crystal, space group, method, reflectance (λ = 450 nm) [%], reflectance (λ = 550 nm) [%], reflectance (λ = 633 nm) [%], reflectance (λ = 650 nm) [%]
Ir3O8Ru, Immm, r²SCAN, 16, 17, 35, 38
Ag2Al2Sr, I4/mmm, r²SCAN, 60, 72, 73, 73